* NbPd2Zn (P4/mmm): r2SCAN unit-cell volume 60.12 Å³, number of atoms in the cell 4